DFT results

Within rev-vdW-DF2, orthorhombic ReIr₅ (space group Cmmm) is found to have an average DOS within approximately ±0.4 eV of the Fermi level of 0.774 states/eV per atom.
orthorhombic Ta₁₁Ru (space group Immm) was studied in r²SCAN, where its real permittivity ε′ at 633 nm equals -3.0 and its imaginary relative permittivity (2nk) at 633 nm equals 18.
CaPd8Cu4 (space group I4/mmm) was studied in r²SCAN, where its ħω_p equals 3.68 eV, its rms Fermi velocity ⟨v_F²⟩^(1/2) equals 3.45 ×10⁵ m/s, its ρ·λ equals 14.8 ×10⁻¹⁶ Ω m², its smallest principal plasma frequency equals 3.64 eV, its largest principal plasma frequency equals 3.76 eV and its electrical resistivity times electron mean free path (ρ·λ) for transport along the best axis equals 13.4 ×10⁻¹⁶ Ω m².
In2HfF6 (space group C2/m) was studied in r²SCAN+rVV10, where its average partial charge on indium by Bader partitioning equals 0.93 e, its average partial charge on hafnium by Bader partitioning equals 2.90 e and its average partial charge on fluorine by Bader partitioning equals -0.79 e.
triclinic CuWF₈ (space group P-1) was studied in r²SCAN+rVV10, where its highest magnetic moment on any atom equals 0.72 μB, its magnetisation μ0M equals 0.00 T and its energy of the lowest non-ferromagnetic order relative to the ferromagnetic state equals -51 meV per magnetic atom.
CsGeClF2 (space group P21/m) was studied in r²SCAN+rVV10, where its effective mass of electrons along the crystallographic a axis equals 1.2 m_0 and its electron m* (∥ b) equals 1.4 m_0.
trigonal CsAgCeCl₆ (space group P-31c) was studied in HSE06, where its calculated minimum direct band gap equals 2.09 eV, its calculated Eg (with SOC) equals 1.93 eV and its calculated spin-orbit-corrected direct band-gap energy equals 1.93 eV.
Within r²SCAN, Ti3PdIn2 (space group P4/mmm) is found to have a principal EFG component Vzz at the Pd site of -5.85 ×10²¹ V/m², an asymmetry parameter of the electric field gradient at Pd of 0.00, an absolute value of the nuclear quadrupole coupling constant of palladium of 93.4 MHz, a highest NQR transition frequency for Pd of 28.0 MHz, a principal EFG component Vzz at the In site of -13.1 ×10²¹ V/m² and an asymmetry parameter of the electric field gradient at In of 0.00.
Ca3NiPd6Pt2 (space group R-3m) was studied in r²SCAN, where its V/N equals 17.9 Å³ per atom.
The (10-11) surface plane of rhombohedral B₆TeO₁₂ (space group R-3) was studied in r²SCAN (remark: perhaps lowered by a distortion), where its surface energy σ equals 0.15 J/m2.
NaHF2 (space group Pnnm) (at 300 K) was studied in r²SCAN, where its median phonon mean free path for heat conduction equals 8.4 nm and its v_median of heat-carrying phonons equals 2.4 km/s.
Rb2AgTlI4 (space group P2/m) (on the lattice of Rb2KTlI4) was studied in LDA (remark: without LO-TO splitting), where its ω_max(Γ) equals 123 cm-1.
SrBi2O4 (space group C2/m) (+2% uniaxial strain along [001]) was studied in RS-DDH+SOC, where its calculated minimum direct band gap equals 4.193 eV.
CoGeS (space group P21) was studied in r²SCAN, where its Pugh's ductility index (B/G) equals 1.31, its longitudinal wave speed cL equals 6.63 km/s, its speed of sound (transverse waves) equals 4.08 km/s, its Debye sound velocity vD equals 4.50 km/s, its θD equals 552 K and its minimum lattice contribution to the thermal conductivity equals 1.4 W/(m K).
monoclinic ZrAs₂O₇ (space group C2/c) (at 300 kelvin) was studied in r²SCAN, where its cutoff frequency for 50% of the phonon heat transport equals 56 cm-1 and its cutoff frequency for 90% of the phonon heat transport equals 200 cm-1.
orthorhombic Zn₅CN₂ (space group P222₁) was studied in r²SCAN+rVV10, where its formation enthalpy equals -0.05 eV per atom.